DFT results

Crystal  Space group  System  Theory  Remark  Onset of strong absorption (10 per μm) [eV]  Reflectance at 589 nm [%]  Refractive index at 589 nm  Extinction coefficient at 589 nm  Refractive index at 193 nm  Extinction coefficient at 193 nm  measured
BaZn2As2  P-3m1  -1% isotropic strain within the (0001) plane  r2SCAN  -  1.709  40.22  4.020  1.303  1.223  2.367  -
LaYAl2O6  P4/mmm  SL with (m, n) = (2, 2)  r2SCAN  -  5.208  12.73  2.110  0.000  2.429  0.975  -
Cs2PbZn2S4  C2/m  +1.6% biaxial strain in the (001) plane, other dimensions held  r2SCAN  -  3.294  18.91  2.539  0.001  1.760  1.176  -
HfSi3C4  Amm2  Amm2 order  M06-HF  -  7.592  15.82  2.321  0.000  2.732  0.000  -
PbS  Cmcm  under 8 GPa  mBEEF  -  1.877  47.35  5.195  1.044  1.205  2.152  PbS (Fm-3m) at ambient pressure: refractive index 4.1
CaBi2O4  C2/m  -  TASK  -  4.838  12.48  2.092  0.000  2.192  1.163  -
Ti3Si4C7  R3m  at 3 GPa  PBEsol  -  1.244  36.87  3.874  0.890  2.464  1.956  -
MoSe2  P-6m2  under 1.5 GPa  LDA  -  1.793  45.62  4.914  1.082  1.257  2.305  MoSe2 (P63/mmc) at ambient pressure: refractive index 4.22
Mg2Ta2O7  C2/m  -1.5% uniaxial strain along [100]  HSE06  -  6.106  8.901  1.850  0.000  2.521  0.473  -
CaH2  P4_2/mnm  -  OFR2  -  4.060  10.02  1.926  0.000  1.872  0.738  -
Hf3ZrSe8  R-3m  -  BEEF-vdW  -  1.551  53.43  3.592  3.125  1.913  2.090  -
LiLa2RuO6  P21/c  +2.4% biaxial strain in the (001) plane  PBEsol  -  1.904  32.44  3.277  1.054  2.274  1.282  -
ordered KTe0.75Se0.25  Pm  -  r2SCAN  -  1.837  36.23  2.934  1.711  1.749  1.696  -
K5H4Br  R-3m  -  PBEsol  -  3.511  8.345  1.812  0.000  1.522  0.598  -
AuTlI4  C2/m  -  HSEsol  -  1.645  31.79  2.594  1.515  1.502  1.505  -
orthorhombic SiS2  -  -4.5% biaxial (010) strain at constant perpendicular cell length  rev-vdW-DF2  doubtful: it relaxed to a cell whose proportions differ from the given one's by over 8%  3.732  18.42  2.504  0.000  2.735  1.839  -